Computed values

HSE06 predicts that N on O's site next to Sr on La's site in hexagonal La2O3 [P-3m1] has an E_bind ((N_{O}-Sr_{La})′ from N_{O}× + Sr_{La}′, positive if bound) of -0.01 eV and an E_bind ((N_{O}-Sr_{La})′′ from N_{O}′ + Sr_{La}′, positive if bound) of -0.23 eV. HSE06 predicts that Sc on Ga's site next to interstitial Li in wurtzite GaN [P63mc] has an E_bind (Fermi energy at the valence band edge, positive if bound) of 0.10 eV, an E_bind (Fermi energy at mid-gap, positive if bound) of 0.10 eV, an E_bind (Fermi energy at the conduction band edge, positive if bound) of 0.10 eV and an E_bind (neutral pair from neutral constituents, positive if bound) of 0.10 eV. r²SCAN predicts that Sc on Al's site next to Si on Al's site in wurtzite AlN [P63mc] has an E_bind ((Sc_{Al}-Si_{Al})• from Sc_{Al}× + Si_{Al}•, positive if bound) of 0.10 eV and an E_bind ((Sc_{Al}-Si_{Al})′ from Sc_{Al}× + Si_{Al}′, positive if bound) of 0.73 eV. r²SCAN gives a vacancy of Si next to a vacancy of Si in zinc-blende SiGe [F-43m] (an ordered alloy) (remark: v_Si–v_Si(+1) can rearrange into a lower defect; v_Si–v_Si can rearrange into a lower defect) an E_bind ((V_{Si}-V_{Si})• from V_{Si}× + V_{Si}•, positive if bound) of 0.68 eV. HSE06 gives the complex formed by a substitutional Sn atom and a substitutional In atom (Sn_{Ge}–In_{Ge}) in diamond-cubic Ge an E_bind (Fermi energy at the valence band edge, positive if bound) of -0.16 eV, an E_bind (Fermi energy at mid-gap, positive if bound) of -0.16 eV, an E_bind (Fermi energy at the conduction band edge, positive if bound) of -0.16 eV and an E_bind (neutral pair from neutral constituents, positive if bound) of -0.16 eV. HSE06 gives the complex formed by a substitutional C impurity at the O site and a substitutional C impurity at the O site (C_{O}–C_{O}) in cubic In2O3 (remark: a level of C_O–C_O may be missing) an E_bind ((C_{O}-C_{O})•••• from C_{O}•• + C_{O}••, positive if bound) of 3.06 eV and an E_bind ((C_{O}-C_{O})•• from C_{O}•• + C_{O}•• + 2 e⁻, positive if bound) of 5.18 eV. HSE06 predicts that the complex formed by a substitutional Si impurity at the Hf site and a substitutional In impurity at the Hf site (Si_{Hf}–In_{Hf}) in monoclinic HfO2 [P2_1/c] has an E_bind (Fermi energy at mid-gap, positive if bound) of 0.35 eV and an E_bind (neutral pair from neutral constituents, positive if bound) of 0.89 eV. PBE0 predicts that the complex formed by a substitutional Mg impurity at the Zn site and a substitutional F impurity at the O site (Mg_{Zn}–F_{O}) in ZnGaInO4 [P2/m] (an ordered alloy) has an E_bind ((F_{O}-Mg_{Zn})• from F_{O}• + Mg_{Zn}×, positive if bound) of 0.08 eV. r²SCAN predicts that the complex formed by a substitutional Si impurity at the In site and a substitutional Si impurity at the Ga site (Si_{In}–Si_{Ga}) in CuAu-I ordered GaInAs2 [P-4m2] (an ordered alloy) (remark: Si_Ga–Si_In(+2) can rearrange into a lower defect) has an E_bind ((Si_{Ga}-Si_{In})•• from Si_{Ga}• + Si_{In}•, positive if bound) of -0.30 eV. HSE06 gives the complex formed by a substitutional Sn atom and a substitutional As atom (Sn_{C}–As_{C}) in C [Fd-3m] (remark: As_C–Sn_C(+1) may not be converged) an E_bind (Fermi energy at the valence band edge, positive if bound) of -2.90 eV and an E_bind (Fermi energy at mid-gap, positive if bound) of -2.90 eV. r²SCAN predicts that the complex formed by a substitutional In impurity at the Ga site and a substitutional Be impurity at the Ga site (In_{Ga}–Be_{Ga}) in beta-Ga2O3 [C2/m] has an E_bind ((Be_{Ga}-In_{Ga})• from Be_{Ga}• + In_{Ga}×, positive if bound) of 0.11 eV, an E_bind ((Be_{Ga}-In_{Ga})× from Be_{Ga}× + In_{Ga}×, positive if bound) of 0.10 eV and an E_bind ((Be_{Ga}-In_{Ga})′ from Be_{Ga}′ + In_{Ga}×, positive if bound) of 0.08 eV. r²SCAN gives the complex formed by a substitutional F impurity at the O site and a substitutional C impurity at the O site (F_{O}–C_{O}) in baddeleyite (ZrO2) (remark: the host may rearrange around C_O(+4)) an E_bind ((C_{O}-F_{O})••••• from C_{O}•••• + F_{O}•, positive if bound) of -0.24 eV. HSE06 gives the complex formed by a substitutional N impurity at the O site and a substitutional Al impurity at the Ge site (N_{O}–Al_{Ge}) in argutite (GeO2) (remark: Al_Ge–N_O(+4) may not be converged; the host may rearrange around N_O(+4)) an E_bind ((Al_{Ge}-N_{O})•••• from Al_{Ge}× + N_{O}••••, positive if bound) of 3.30 eV. HSE06 predicts that the complex formed by a substitutional Te atom and a substitutional Al atom (Te_{Si}–Al_{Si}) in diamond cubic Si [Fd-3m] has an E_bind (Fermi energy at the valence band edge, positive if bound) of 1.32 eV, an E_bind (Fermi energy at mid-gap, positive if bound) of 1.32 eV, an E_bind (Fermi energy at the conduction band edge, positive if bound) of 0.86 eV and an E_bind (neutral pair from neutral constituents, positive if bound) of 2.01 eV. r²SCAN gives the complex formed by a substitutional Ga impurity at the Si site and antisite C on the Si sublattice (Ga_{Si}–C_{Si}) in 4H-SiC an E_bind ((C_{Si}-Ga_{Si})× from C_{Si}× + Ga_{Si}×, positive if bound) of 0.17 eV and an E_bind ((C_{Si}-Ga_{Si})′ from C_{Si}× + Ga_{Si}′, positive if bound) of 0.06 eV. PBE0 predicts that the complex formed by a substitutional N impurity at the O site and a substitutional La impurity at the Zr site (N_{O}–La_{Zr}) in zircon-type ZrSiO4 has an E_bind ((La_{Zr}-N_{O})• from La_{Zr}′ + N_{O}••, positive if bound) of 0.75 eV, an E_bind ((La_{Zr}-N_{O})× from La_{Zr}′ + N_{O}•, positive if bound) of 0.42 eV, an E_bind ((La_{Zr}-N_{O})′ from La_{Zr}′ + N_{O}×, positive if bound) of -0.19 eV and an E_bind ((La_{Zr}-N_{O})′′ from La_{Zr}′ + N_{O}′, positive if bound) of -0.63 eV.